Hf2MnRu (space group Fm-3m), 99Ru Mössbauer spectrum
functional: DFT-r2SCAN
ruthenium electric field gradient (EFG) asymmetry parameter: 0.00

CuHg2AlS4 (space group I-4)
functional: DFT-PBEsol
lowest q = 0 optical phonon frequency ν_opt (minus sign if imaginary): 37.05 1/cm

La₄Ni₂Ag₅ (space group P2/m)
functional: DFT-r2SCAN
5d-projected electron count per La site in the occupied bands: 2.3
occupied La 5d band center relative to the Fermi level: -2.11 eV
4f-projected electron count per La site in the occupied bands: 0.2
occupied La 4f band center relative to the Fermi level: -1.91 eV
3d-projected electron count per Ni site in the occupied bands: 8.9
occupied Ni 3d band center relative to the Fermi level: -1.86 eV

ErZnIn (space group P63/mmc)
functional: DFT-r2SCAN
5d-projected electron count per Er site in the occupied bands: 2.3
occupied Er 5d band center relative to the Fermi level: -2.07 eV
3d-projected electron count per Zn site in the occupied bands: 9.9
occupied Zn 3d band center relative to the Fermi level: -7.47 eV
5s-projected electron count per In site in the occupied bands: 1.2
occupied In 5s band center relative to the Fermi level: -6.12 eV

Cu₃ZnAl₂ (space group Immm)
functional: DFT (LDA)
remark: doubtful: it includes the strain energy of another functional's geometry
formation energy per atom: -0.2 eV atom⁻¹

Ca₆Mg₂N (space group Fm-3m), (111) surface plane, 17.7 Å thick film
functional: HSEsol
work function: 3.3 eV

SmPdSn (space group Pnma)
functional: DFT-r2SCAN
principal EFG component V_zz at the Pd site: 4.56 ×10²¹ V/m²
palladium electric field gradient (EFG) asymmetry parameter: 0.44
modulus of the palladium nuclear quadrupole coupling e²Qq/h: 72.7 MHz
highest ν_NQR(Pd): 21.1 MHz
principal EFG component V_zz at the Sn site: 10.7 ×10²¹ V/m²
tin electric field gradient (EFG) asymmetry parameter: 0.04

YRu2GeSi (space group I4mm)
functional: optB86b-vdW
lowest q = 0 optical phonon frequency ν_opt (minus sign if imaginary): 127.0 1/cm

Li2LaPuO2Se2 (space group P4mm)
functional: DFT-HSE06
computed minimum direct energy gap: 2.60 eV

SrPtSn₃ (space group I4mm)
functional: DFT-r2SCAN
orbital-resolved DOS at E_F for Sr 4d (eV⁻¹ per Sr atom): 0.19
orbital-resolved DOS at E_F for Pt 5d (eV⁻¹ per Pt atom): 0.21
orbital-resolved DOS at E_F for Sn 5s (eV⁻¹ per Sn atom): 0.056
orbital-resolved DOS at E_F for Sn 5p (eV⁻¹ per Sn atom): 0.33

Ce₂CoSi₃ (space group P6/mmm)
functional: DFT-r2SCAN
d(log moment)/d(log volume): 3.43
bulk modulus of elasticity: 85.2 GPa

SrPd₂SiP (space group I4mm)
functional: DFT-r2SCAN
unscreened free-electron (Drude) plasma energy: 4.44 eV
smallest principal value of unscreened ħω_p: 3.93 eV
energy of the lowest plasmon mode: 14.80 eV
Q_LSP (−ε′/ε″) at 633 nm: 0.22
solar absorptance of an opaque sample: 48 %
luminous transmittance of a 10 nm thick film: 45 %

Lu₅GaS₉ (space group P-1), substitutional Mg on the Ga site (Mg_Ga)
functional: DD-RSH-CAM
(+3/+1) transition level above the valence band: 0.82 eV
(+3/+1) transition level below the conduction band: 2.49 eV
(+1/-1) transition level above the valence band: 0.84 eV
(+1/-1) transition level below the conduction band: 2.46 eV

Ti₃B₂₇O₉N₂₅ (space group P1)
functional: DFT-HSE06
computed minimum direct energy gap: 2.12 eV

K₂ZnSe₂ (space group Ibam), at the lattice parameters of K₂MnSe₂
functional: DFT-r2SCAN
bulk modulus B: 19 GPa

HfPd₈Ga₂ (space group C2/m)
functional: DFT-r2SCAN
unscreened free-electron (Drude) plasma energy: 3.88 eV
smallest principal value of unscreened ħω_p: 3.47 eV
Q_LSP (−ε′/ε″) at 633 nm: 0.07
solar absorptance of an opaque sample: 40 %
luminous transmittance of a 10 nm thick film: 24 %
hyperbolic bandwidth: 0.00 eV

BiAsS3 (space group Pnma)
functional: HSE06 + spin-orbit coupling
undoped electrical conductivity over relaxation time along the a axis at 900 K: 0.0031 ×10¹⁸ per Ω m s
undoped electrical conductivity over relaxation time along the b axis at 900 K: 0.0098 ×10¹⁸ per Ω m s
intrinsic c-axis conductivity normalised by the relaxation time τ at 900 K: 0.0018 ×10¹⁸ per Ω m s

C2S2Cl4 (space group P21/c)
functional: r2SCAN+rVV10
V/N: 21 Å3/atom

ScAu2Zn2Ga (space group P-3m1)
functional: DFT-r2SCAN
resistivity–mean free path product along the worst axis: 13.9 ×10⁻¹⁶ Ω m²

Cu₆IrO₈Br (space group Fm-3m)
functional: DFT-r2SCAN
formation energy per atom: -0.8 eV atom⁻¹

CuPt-ordered InGaP₂ (space group R3m)
functional: DFT-r2SCAN
remark: signs depend on the cell's orientation
d15: 0.3 pC/N
d22: 1.0 pC/N
d31: 0.3 pC/N
d33: -0.7 pC/N

amorphous Hf₀.₈Ti₀.₂O₂
functional: r2SCAN+rVV10
remark: a learned potential made the glass
harmonic specific heat at 500 K: 0.362 J g⁻¹ K⁻¹
harmonic specific heat at 600 K: 0.374 J g⁻¹ K⁻¹

YAg₃ (space group Pmmn)
functional: DFT-r2SCAN
4d-projected electron count per Y site in the occupied bands: 2.3
occupied Y 4d band center relative to the Fermi level: -2.29 eV
4d-projected electron count per Ag site in the occupied bands: 9.8
occupied Ag 4d band center relative to the Fermi level: -5.05 eV

TmP₅O₁₄ (space group C2/c)
functional: DFT-r2SCAN
CBM effective mass: 0.55 m_0